Computed values

Sn2InY (I4/mmm, no. 139)
functional: r²SCAN
nearest neighbours (Sn–Sn): 3.22 Å
nearest neighbours (Y–In): 3.22 Å